First-principles data

Task: estimate the r²SCAN result for Ac2 O8 Pu1 Tl1 (space group P2/m).
Answer: magnetization M 0.00 μ_B/atom

Q: What does r²SCAN give for Hf6 P1 Sn2 (space group P6̄2m)?
A: The elastic shear modulus is 67.2 GPa, the tensile modulus is 173 GPa, the ν is 0.28, the crystal density is 12 g cm⁻³, the K is 133 GPa and the AU is 0.58.